r²SCAN run on Ba3WN4 [Pmn21] finished: volume of the unit cell = 357.6 Å³, number of atoms in the cell = 16
MACE-MPA-0 (machine-learned potential) run on NiAs-type titanium monosulfide finished: unit cell volume (4 atoms) = 59.36 Å³
PBEsol run on trigonal In2GaP2Sb [P3m1, no. 156] finished: unit-cell volume (Z = 1) = 158.3 Å³, volume per atom = 26.39 Å³
PET-OMat-S+D3(BJ) (machine-learned potential) run on trigonal ordered Mg0.5Cd0.5Te [P3m1, no. 156] finished: cell volume = 135.4 Å³, number of atoms in the cell = 4
PBE run on V4Al13Ge4 [F-43m] finished: unit cell volume (Z = 4) = 1415 Å³
r²SCAN run on cubic Lu5Mn6C9 [I-43m, no. 217] finished: cell volume V (80 atoms) = 996.8 Å³
PBE run on monoclinic BAl3N2P2 [Pm, no. 6] finished: unit cell volume = 106.4 Å³, number of atoms in the cell = 8, volume per atom = 13.30 Å³
r²SCAN+rVV10 run on monoclinic Mg3PoSe2 [Cc, no. 9] finished: conventional cell volume = 697.7 Å³, number of formula units Z = 4, volume per atom = 29.07 Å³
PBEsol run on zinc-blende ZnSe [F-43m] finished: unit cell volume (8 atoms) = 178.5 Å³, volume per atom = 22.32 Å³
r²SCAN+rVV10 run on SrLaO2I [Cmcm] finished: volume of the conventional unit cell = 479.2 Å³, number of formula units Z = 4
r²SCAN run on orthorhombic YGa [Cmcm, no. 63] finished: unit cell volume (8 atoms) = 191.1 Å³
r²SCAN+rVV10 run on trigonal Sr4H4I3Br [P3m1, no. 156] finished: volume of the conventional unit cell = 351.6 Å³, number of atoms in the cell = 12, volume per atom = 29.30 Å³
SevenNet-l3i5+D3(BJ) (machine-learned potential) run on orthorhombic YGaAlN3 [Imm2, no. 44] finished: unit cell volume (Z = 2) = 157.9 Å³
BEEF-vdW run on rhombohedral ordered HgSe0.75Te0.25 [R3m, no. 160] finished: volume of the conventional unit cell (hexagonal axes, 24 atoms) = 804.0 Å³
r²SCAN run on tetragonal Y3CoRu2 [P4/mmm, no. 123] finished: cell volume V (6 atoms) = 117.1 Å³
r²SCAN run on rhombohedral MgPd4Ga3 [R3, no. 146] finished: unit cell volume (hexagonal axes) = 360.0 Å³, number of formula units Z = 3, volume per atom = 15.00 Å³
r²SCAN run on CaAlF6 [Fm-3m] finished: unit cell volume = 526.1 Å³, number of atoms in the cell = 32
LDA run on tetragonal thallium gallium diselenide [I4/mcm, no. 140] finished: cell volume (16 atoms) = 386.6 Å³, volume per atom = 24.16 Å³
r²SCAN+D3(BJ) run on tetragonal Cd3S2Te [I-4m2, no. 119] finished: unit cell volume (Z = 2) = 335.2 Å³
HSE06 run on cubic Ag3Zn [Pm-3m, no. 221] finished: unit-cell volume (4 atoms) = 67.74 Å³, volume per atom = 16.94 Å³
r²SCAN+D3(BJ) run on trigonal zinc thiogallate [P-3m1, no. 164] finished: cell volume V (14 atoms) = 283.1 Å³
r²SCAN+D4 run on hexagonal MgCuO2 [P-6m2, no. 187] finished: unit cell volume (Z = 1) = 42.87 Å³
HSE06+D3 run on triclinic KH11C6O2 [P-1, no. 2] finished: unit cell volume (40 atoms) = 382.4 Å³
r²SCAN+rVV10 run on monoclinic RbCeCl5 [C2/c, no. 15] finished: cell volume V (28 atoms) = 856.5 Å³, volume per atom = 30.59 Å³